Calculated properties

Task: estimate the r2SCAN result for BaCuTe$_2$O$_6$ (space group C2/c, No. 15) (temperature: 600 K).
Answer: median group velocity of heat-carrying phonons along the direction of highest thermal conductivity 1.5 km s⁻¹ and median relaxation time τ of the heat carriers in the direction of maximum thermal conductivity 1.7 ps

Q: What does r2SCAN give for D019 TiCo3 (space group P63/mmc)?
A: The average volume of titanium atoms by Bader partitioning is 9.0 Å^3 and the average volume of cobalt atoms by Bader partitioning is 12.5 Å^3.

Task: estimate the SevenNet-l3i5 (machine-learned potential) result for YC (space group F$\bar{4}$3m, No. 216).
Answer: cell volume per atom 20 Å^3/atom

Task: estimate the r2SCAN result for Al$_2$GaPtCa (space group I4mm, No. 107).
Answer: intensity reflection coefficient at 450 nm 55 %, intensity reflection coefficient at 550 nm 63 %, intensity reflection coefficient at 633 nm 66 % and intensity reflection coefficient at 650 nm 65 %

Q: What does r2SCAN give for NbW5 (space group Cmmm)?
A: The electric field gradient V$_{zz}$ at Nb is 0.38 ×10²¹ V/m², the asymmetry parameter of the electric field gradient at Nb is 0.15, the magnitude of the Nb quadrupole coupling constant is 2.97 MHz and the position of the highest-frequency peak in the niobium NQR spectrum is 0.495 MHz.

Q: What does r²SCAN+U give for UKCs$_2$F$_8$ (space group I$\bar{4}$m2, No. 119)?
A: The electric field gradient V$_{zz}$ at K is -0.47 ×10²¹ V/m², the asymmetry parameter of the electric field gradient at K is 0.00, the magnitude of the K quadrupole coupling constant is 0.689 MHz, the position of the highest-frequency peak in the potassium NQR spectrum is 0.344 MHz, the electric field gradient V$_{zz}$ at F is 6.08 ×10²¹ V/m² and the asymmetry parameter of the electric field gradient at F is 0.17.

Q: What does r2SCAN give for IrPd2Pt3 (space group C2/m)?
A: The Ir 5d electron count per atom (filled states) is 7.8, the iridium 5d band centre (filled states only, Fermi level at zero) is -3.41 eV, the Pd 4d electron count per atom (filled states) is 9.2, the palladium 4d band centre (filled states only, Fermi level at zero) is -2.80 eV, the Pt 5d electron count per atom (filled states) is 8.9 and the platinum 5d band centre (filled states only, Fermi level at zero) is -3.56 eV.

Q: What does HSE06 give for Ca$_\text{Na}$ in tetragonal NaBH$_4$ (space group P4$_2$/nmc, No. 137)?
A: The E(0/+) - E$_{VBM}$ is 6.59 eV, the E$_{CBM}$ - E(0/+) is 1.03 eV, the E(-/0) - E$_{VBM}$ is 7.32 eV and the E$_{CBM}$ - E(-/0) is 0.30 eV.

Q: What does r²SCAN+rVV10 give for TlZnInCl4 (space group P21/m)?
A: The bandgap pressure coefficient α$_P$ is -131 meV/GPa, the calculated dE_g/d ln V is 2.34 eV, the calculated a$_V$ (lowest direct gap) is 1.96 eV and the bulk modulus (K) is 17.8 GPa.

Q: What does r²SCAN+rVV10 give for non-crystalline Sb$_{56}$S$_{36}$Ge$_8$ (remark: a learned potential made the glass; this method failed its lab check; its conductivities tend to be low)?
A: The κ$_{AF}$ at 100 K is 0.146 W/mK, the κ$_{AF}$ at 150 K is 0.156 W/mK, the κ$_{AF}$ at 200 K is 0.160 W/mK, the κ$_{AF}$ at 250 K is 0.162 W/mK, the κ$_{AF}$ at 400 K is 0.165 W/mK and the κ$_{AF}$ at 500 K is 0.166 W/mK.

Task: estimate the r²SCAN+U result for V$_2$O$_3$F (space group Amm2, No. 38) (temperature: 300 K).
Answer: third-order force as a percentage of the second-order force for classical thermal displacements 17, four-phonon percentage of the total scattering rate of heat-carrying phonons 6 and percentage contribution of tunneling to thermal conductivity 2

Task: estimate the r2SCAN result for ZnCu$_4$Rh (space group C2/m, No. 12) (remark: metallic, and in good metals electrons carry most of the heat).
Answer: Pugh's ratio B/G 2.92, longitudinal wave speed c$_L$ 5.09 km s⁻¹, shear-wave speed c$_s$ 2.47 km s⁻¹, average sound velocity 2.77 km s⁻¹, Debye characteristic temperature 358 K and glass limit of κ$_{lat}$ 1.1 W/mK

Q: What does r²SCAN+rVV10 give for a (1$\bar{1}$0) slab of C$_2$H$_6$K$_3$O$_8$P (space group P$\bar{1}$, No. 2) (terminated by H (out of HO), with a half-occupied layer of H$_2$O$_2$, O (out of HO), H (out of HO), K, a half-occupied layer of H$_2$O$_2$, KH, O (out of HO) and O beneath)?
A: The filled surface-state position with respect to the VB maximum is 0.27 eV and the tensile surface stress τ averaged over in-plane directions is 0.5 N/m.

Q: What does r2SCAN give for zinkosite (ZnSO$_4$) (remark: has imaginary modes; without LO-TO splitting)?
A: The highest-frequency Γ mode without LO–TO splitting is 1213 cm⁻¹.

Task: estimate the r2SCAN result for MgNaRbP$_2$O$_7$ (space group Pna2$_1$, No. 33).
Answer: hole mass along the b-axis 1.4 m_e

Q: What does r2SCAN give for Mg2PdAu5 (space group Pbam)?
A: The worst-axis ρ$_{0λ}$ is 14.5 ×10⁻¹⁶ Ω m².

Task: estimate the r2SCAN result for Li4RhOsO6 (space group C2).
Answer: Néel temperature T$_N$ 14 K, magnetic transition temperature (MFA) 19 K, θ$_{CW}$ -3.8 K, magnon bandwidth 4.0 meV, maximum spin-wave velocity 1.6 km s⁻¹ and minimum spin-wave velocity 0.70 km s⁻¹

Q: What does r2SCAN give for Y2Cu3Al (space group P63/mmc)?
A: The intensity reflection coefficient at 450 nm is 60 %, the intensity reflection coefficient at 550 nm is 57 %, the intensity reflection coefficient at 633 nm is 60 % and the intensity reflection coefficient at 650 nm is 60 %.

Q: What does PBEsol give for In$_3$AlN$_2$PAs (space group P1, No. 1) (-3% [001] uniaxial strain)?
A: The strain energy is 5.822 meV/atom and the uniaxial normal stress (compression negative) is -3.176 GPa.

Q: What does r²SCAN shifted to the HSE06 gap give for BaSrTi2O6 (space group I4mm)?
A: The refractive index extrapolated to infinite wavelength is 2.22, the electronic contribution to the dielectric constant is 4.95, the optical constant n at 589 nm is 2.31, the long-wavelength Δn is 0.035, the birefringence (λ = 589 nm) is 0.051 and the Abbe no. is 20.
Measurements on Ba0.5Sr0.5TiO3 (alloy, Pm-3m) find a refractive index of 2.45 (film, at 470 nm, 298 K) and an electronic permittivity of 5.48 (298 K, square of refractive index, film deposited at 50% OMR, refractive index squared).

Q: What does HSE06 give for Ba$_4$GeBr$_4$ (space group C2/m, No. 12)?
A: The calculated band-gap energy is 1.0 eV.

Task: estimate the HSE06 result for WZn$_7$Cd$_{24}$O$_{32}$ (space group Cm, No. 8).
Answer: calculated band-gap energy 0.0 eV

Task: estimate the r2SCAN result for neutral Va$_\text{W}$ in NbO-type WN (W-rich).
Answer: formation enthalpy 4.2 eV

Task: estimate the r2SCAN result for CuRhMg$_4$ (space group P4/mmm, No. 123).
Answer: energy width ΔE of the hyperbolic window 0.00 eV and average interband ε₂ between 800 and 2500 nm 27

Q: What does r2SCAN give for Sn$_3$ZnMg$_4$ (space group P4/mmm, No. 123)?
A: The cell volume per atom is 22 Å^3/atom.

Task: estimate the r²SCAN+rVV10 result for a LaTe(100) [Fm$\bar{3}$m]/SrO$_2$(001) [I4/mmm] stack (remark: this method failed a lab check: work of separation).
Answer: interface separation energy 3.31 J/m²

Task: estimate the r²SCAN+rVV10 with HSE06 band edges result for the hydrogen interstitial in DyPSe3S (space group P-1, triclinic) (remark: further charges may be stable; 4f levels left out).
Answer: E(-/+) - E$_{VBM}$ 1.54 eV and E$_{CBM}$ - E(-/+) 0.59 eV

Q: What does r2SCAN give for Na2ZnSnS4 (space group I-42m)?
A: The wavenumber of the lowest-lying optical phonon at the Brillouin zone centre (negative if imaginary) is 78.01 cm⁻¹.

Q: What does HSE06 give for N$_\text{O}$ in CaFe2O4-type Y$_2$SrO$_4$ (4c (0.29, 0.25, 0.82)) (remark: further charges may be stable)?
A: The E(2+/3+) - E$_{VBM}$ is 1.29 eV, the E$_{CBM}$ - E(2+/3+) is 4.05 eV, the E(0/2+) - E$_{VBM}$ is 1.31 eV, the E$_{CBM}$ - E(0/2+) is 4.03 eV, the E(-/0) - E$_{VBM}$ is 2.12 eV and the E$_{CBM}$ - E(-/0) is 3.22 eV.

Task: estimate the HSE06 result for AcHF$_4$ (space group Cmcm, No. 63).
Answer: calculated E$_g$ (direct) 9.27 eV, calculated energy gap including spin-orbit interaction 9.08 eV and calculated smallest same-k valence-to-conduction gap with SOC 9.08 eV

Task: estimate the r2SCAN result for NaInTe$_2$O$_6$ (space group Pbca, No. 61).
Answer: Te 5p electron count per atom (filled states) 1.9, tellurium 5p band centre (filled states only, valence band top at zero) -4.04 eV, O 2p electron count per atom (filled states) 5.0 and oxygen 2p band centre (filled states only, valence band top at zero) -2.45 eV

Q: What does r²SCAN with HSE06 band edges give for Va$_\text{N}$ in La$_3$ONS$_2$ (space group C2/m, No. 12) (remark: further charges may be stable)?
A: The E(2+/3+) - E$_{VBM}$ is 1.39 eV, the E$_{CBM}$ - E(2+/3+) is 1.54 eV, the E(+/2+) - E$_{VBM}$ is 2.40 eV and the E$_{CBM}$ - E(+/2+) is 0.52 eV.